We ran r2SCAN+D4 on (NS2F4)(AsF6) [P21] and found that its ΔHf is -1.74 eV per atom.

We ran r2SCAN on silicane (SiH) [P-3m1] and found that its ΔHf is 0.04 eV per atom.